DFT results

| crystal | space group | case | method | result |
|---|---|---|---|---|
| InGa₂Al₄P₇ | Imm2 | neutral In-on-P antisite (In_P) (site 7 of 7), 28-site supercell | DFT (r2SCAN) | theoretical gap between the highest occupied and lowest unoccupied levels 0.000 eV |
| ScZnAlO₄ | Imma | - | G0W0+BSE | n_BSE(589 nm) 1.948 |
| CoSb(PO4)2 | P-1 | - | r2SCAN+U | avg. Bader charge (Co) 1.49 e; avg. Bader charge (Sb) 2.65 e; avg. Bader charge (P) 3.87 e; avg. Bader charge (O) -1.49 e |
| CsReOF₆ | P2₁/c | - | DFT (r2SCAN) | high-frequency dielectric constant 2.34; lattice contribution to the permittivity ε_latt 3.74; refractive index n 1.53; birefringence 0.007; reflectance R (hν < Eg) 0.044; clamped-ion polarisability 11.3 Å³ per formula unit |